DFT results

formula; symmetry; theory; remark; result
trigonal BeMn2Se2Te; P3m1; r2SCAN meta-GGA; not the ground state; "unit-cell volume (6 atoms) 149.0 Å³; volume per atom 24.83 Å³"
cubic CuAl; Pm-3m; DFT (PBEsol); -; "conventional cell volume 25.87 Å³; number of formula units Z 1"
tetragonal TaW8; I4/mmm; MACE-MPA-0 (machine-learned potential); -; "unit-cell volume 292.5 Å³; number of atoms in the cell 18"
rhombohedral CdZn3STe3; R3m; PBEsol+U+SOC; -; "cell volume (hexagonal axes) 652.3 Å³; number of formula units Z 3; volume per atom 27.18 Å³"
triclinic SbPO2F6; P-1; r2SCAN+rVV10; -; conventional cell volume (Z = 2) 271.4 Å³
tetragonal RbKH2; P4/mmm; DFT (PBE); -; "volume of the unit cell 101.2 Å³; number of atoms in the cell 4"
Be4HgS5; R3m; DFT (PBEsol); -; unit cell volume (hexagonal axes, 30 atoms) 479.9 Å³
Pb2ZnS2Se; Cmc21; DFT (PBEsol); -; volume of the unit cell (Z = 4) 666.6 Å³
CsSbSiS4; P21/m; r2SCAN+rVV10; -; cell volume (14 atoms) 387.7 Å³
orthorhombic CuPS2; Amm2; PBE+D3; -; "volume of the conventional unit cell 125.7 Å³; number of formula units Z 2; volume per atom 15.71 Å³"
cubic V3B7O13I; F-43c; r2SCAN+U; -; "unit cell volume 1841 Å³; number of formula units Z 8"
Co2CrAsO6; R3; r2SCAN+U; -; "unit cell volume (hexagonal axes) 291.0 Å³; number of formula units Z 3; volume per atom 9.700 Å³"
monoclinic Mg2Y2Cu2As3P; Cm; MACE-MPA-0 (machine-learned potential); -; "unit-cell volume 409.1 Å³; number of formula units Z 2"
trigonal Ti4Al2ON; P-3m1; r2SCAN meta-GGA; -; "volume of the conventional unit cell 103.6 Å³; number of formula units Z 1; volume per atom 12.95 Å³"
Ca2Ru3O8; C2/m; DFT (PBEsol); -; cell volume (26 atoms) 315.1 Å³
cubic W3Ru; Pm-3n; PET-OMAD-S (machine-learned potential); -; "unit cell volume 122.2 Å³; number of formula units Z 2"
rock salt KBr; Fm-3m; DFT (PBEsol); -; "unit cell volume 281.1 Å³; number of atoms in the cell 8"
tetragonal LiTaOF4; I-4; r2SCAN meta-GGA; -; "volume of the unit cell 186.5 Å³; number of formula units Z 2"
Zr6Al4N3; Cmcm; DFT-LDA; -; unit cell volume (Z = 12) 2346 Å³
tetragonal HoOCl; P4/nmm; r2SCAN+rVV10; -; conventional cell volume (Z = 2) 97.38 Å³
monoclinic Ba2HgO2I2; C2/m; r2SCAN meta-GGA; -; unit cell volume (Z = 2) 414.0 Å³
orthorhombic ZrSi; Cmmm; DFT (PBEsol); -; "unit cell volume 69.85 Å³; number of atoms in the cell 4"
Sn2GeSi5; P3m1; HSE06 hybrid DFT; -; "unit cell volume 190.5 Å³; number of atoms in the cell 8"
Ni3Sn-type Mg3Cd; -; DFT (PBEsol); -; "volume of the conventional unit cell 168.9 Å³; number of atoms in the cell 8"
monoclinic Y2Al3Si2; C2/m; r2SCAN meta-GGA; -; cell volume V (Z = 2) 266.4 Å³
rhombohedral PtN2O2; R-3m; HSE06+D3; -; "volume of the conventional unit cell (hexagonal axes, Z = 3) 206.7 Å³; volume per atom 13.78 Å³"
PbCrO(BO3); Pnma; HSE06 hybrid DFT; -; "cell volume 343.8 Å³; number of atoms in the cell 28; volume per atom 12.28 Å³"
rhombohedral Sc3Ga2Al2N7; R-3m; r2SCAN meta-GGA; -; cell volume (hexagonal axes, 42 atoms) 416.6 Å³
Mg16PS15; Fmm2; r2SCANh; -; "volume of the conventional unit cell 2917 Å³; number of formula units Z 4"
cubic Pd9Se8; Fm-3m; r2SCAN meta-GGA; -; "volume of the unit cell (68 atoms) 1428 Å³; volume per atom 21.00 Å³"
cubic KNa7; Fm-3m; r2SCAN meta-GGA; -; "volume of the conventional unit cell 1343 Å³; number of atoms in the cell 32"
rhombohedral MgCd3S2Se2; R-3m; DFT (PBEsol); -; "conventional cell volume (hexagonal axes, 24 atoms) 490.4 Å³; volume per atom 20.43 Å³"